DFT results

According to SevenNet-l3i5 (machine-learned potential), TaW₅Mo₆ [Immm] has a cell volume V (24 atoms) of 387.6 Å³.